Simulation summary

compound & space group & theory & bulk modulus [GPa] \\
\hline
Sn$_{2}$CdPb$_{3}$S$_{6}$ & C2/m & SevenNet-l3i5 (machine-learned potential) & 26 \\
Sr2PdAgN & P4/mmm & r2SCAN & 62 \\
Ti$_{4}$SiSb$_{2}$ & I4/mcm & r2SCAN & 92 \\
In$_{2}$ZnGeN$_{4}$ & I-42m & r2SCAN & 158 \\
scheelite-type UGeO$_{4}$ & - & r²SCAN+U & 189 \\
LaRhSe3 & Pnma & r2SCAN & 85 \\
VKP$_{2}$S$_{7}$ & C2 & r2SCAN & 20 \\
Ca4NiO5 & C2/m & r2SCAN & 125 \\
AlIr$_{2}$Mg & Fm-3m & r2SCAN & 208 \\
YbKSiS$_{4}$ & P2$_{1}$ & r2SCAN & 27 \\
NiMg$_{6}$O$_{8}$ & Fm-3m & r²SCAN+U & 155 \\
Sn$_{2}$Ge$_{2}$S$_{3}$Te & Pm & rVV10 & 28 \\
ScHf3C4 & Pm-3m & r2SCAN & 224 \\
Al$_{2}$Sc$_{3}$Ge$_{4}$ & C2/m & r2SCAN & 82 \\
Co$_{2}$BaGe$_{2}$ & I4/mmm & r2SCAN & 58 \\
SrNa$_{6}$I$_{8}$ & Fm-3m & r²SCAN+rVV10 & 16 \\
AuBa$_{4}$Sb$_{2}$ & R-3m & r²SCAN+rVV10 & 31 \\
As₂Er₂Ni & P6₃/mmc & r2SCAN & 106 \\
CuC$_{5}$NH$_{5}$Cl$_{3}$ & P-1 & r²SCAN+rVV10 & 25 \\
Ti$_{4}$RhN$_{3}$ & P6$_{3}$/mmc & r2SCAN & 251 \\
Zn$_{2}$CuP$_{2}$O$_{8}$ & P-1 & SevenNet-0 (machine-learned potential) & 78 \\
In$_{2}$ZnTe$_{2}$Se$_{2}$ & P1 & r²SCAN+rVV10 & 35 \\
Zn$_{3}$Nb$_{3}$C & Fd-3m & r2SCAN & 175 \\
BaMgPd2Ga2 & P-3m1 & r2SCAN & 63 \\
Zr$_{2}$Y$_{2}$O$_{7}$ & P1 & r2SCAN & 152 \\
Au$_{11}$Sr$_{3}$ & Immm & r2SCAN & 86 \\
KCdSb & P63/mmc & PET-OMat-S (machine-learned potential) & 20 \\
MnCu$_{2}$AgS$_{4}$ & I-42m & r2SCAN & 72 \\
Al$_{8}$Ir$_{2}$Si & C2/m & r2SCAN & 139 \\
Ti$_{5}$HfN$_{4}$ & C2/m & r2SCAN & 216 \\
RhFeYGe$_{2}$ & I-4m2 & r2SCAN & 127 \\
La$_{4}$Si$_{4}$I$_{3}$ & C2/m & r²SCAN+rVV10 & 47 \\